DFT results

PET-MAD-S 1.6 (machine-learned potential) predicts that Ga2Po4Zn (Aem2, #39) has a conventional cell volume of 925.8 Å³ and a number of atoms in the cell of 28.